IGZO (space group P2/m, no. 10), fluorine in an interstitial position neighboring hydrogen in an interstitial position, an ordered alloy by HSE06 (remark: F_i–H_i(+2) is lower with its parts further apart; the host may rearrange around F_i–H_i(+2); F_i can rearrange into a lower defect) -> complex binding energy for Fermi level at the valence band maximum (> 0 is attractive) 0.00 eV